Computed values

[DFT (r2SCAN)] Li6PO5F in F-43m: unit cell volume (52 atoms) = 531.6 Å³
[DFT (r2SCAN)] InRaO6I in P312: unit cell volume (9 atoms) = 151.4 Å³
[r2SCAN+rVV10] intermetallic W8SnBi in I4mm: unit cell volume (40 atoms) = 739.2 Å³
[hybrid DFT (HSE06)] HoFeO3 in Pnma: unit cell volume (Z = 4) = 221.8 Å³
[SevenNet-l3i5 (machine-learned potential)] Nb2O5 (niobium oxide) in Cmmm: unit cell volume = 202.1 Å³, number of atoms in the cell = 14
[DFT (r2SCAN)] intermetallic Ba2AgAu3Sn4 in P-4m2: unit cell volume (Z = 1) = 263.6 Å³
[DFT (r2SCAN)] Sc4Zr3O12 (scandium zirconium oxide) in R3: unit cell volume (hexagonal axes, 57 atoms) = 664.1 Å³
[Stillinger-Weber (force field)] Hg2ZnSSe2 in Cmc2_1: unit cell volume (24 atoms) = 604.7 Å³, volume per atom = 25.19 Å³
[N12] intermetallic SrCa3Ag6Al2 in R3m: unit cell volume (hexagonal axes) = 787.6 Å³, number of formula units Z = 3
[DFT-PBEsol] TlTi5Te3 in Cm: unit cell volume = 374.9 Å³, number of formula units Z = 2
[r2SCAN+rVV10] YSbS in I4/mmm: unit cell volume (12 atoms) = 283.7 Å³
[r2SCAN+rVV10] Rb3NaTh3S8 (rubidium sodium thorium sulfide) in R-3m: unit cell volume (hexagonal axes, 45 atoms) = 1379 Å³